formula  symmetry  functional  remark  result
copper germanium selenide  Cc, #9  DFT-PBEsol  -  unit-cell volume 508.7 Å³; number of formula units Z 4
γ-iron  -  DFT-r2SCAN  not the ground state; doubtful  unit-cell volume (4 atoms) 48.48 Å³; volume per atom 12.12 Å³
K₆OTe₂  Fm3̄m, #225  DFT-HSE06  -  unit-cell volume (36 atoms) 1243 Å³
Au₃Ca₂Mg  R3̄m, #166  DFT-r2SCAN  -  unit-cell volume (hexagonal axes) 389.3 Å³; number of atoms in the cell 18; volume per atom 21.63 Å³
AgCu₂Ir  P3m1, #156  DFT-r2SCAN  -  unit-cell volume (Z = 1) 55.06 Å³
Br₂NaO₄Sb₃  Amm2, #38  MACE-MPA-0 (machine-learned potential)  -  unit-cell volume (Z = 2) 378.8 Å³; volume per atom 18.94 Å³
CaO₇Ti₂Zr  C2, #5  revTPSS  -  unit-cell volume (22 atoms) 315.6 Å³
Br₁₂CZr₆  R3̄, #148  r²SCAN+rVV10  -  unit-cell volume (hexagonal axes, 57 atoms) 1491 Å³
Bi₂GeTe₄  R3̄m, #166  r²SCAN+rVV10  -  unit-cell volume (hexagonal axes, 21 atoms) 684.5 Å³
M'-type yttrium tantalate  -  DFT-r2SCAN  -  unit-cell volume 147.2 Å³; number of atoms in the cell 12
chromium monosilicide  P2₁3, #198  AM05  doubtful  unit-cell volume 93.48 Å³; number of atoms in the cell 8
Co₂MnNi  Pmm2, #25  DFT-PBE  -  unit-cell volume (Z = 1) 44.34 Å³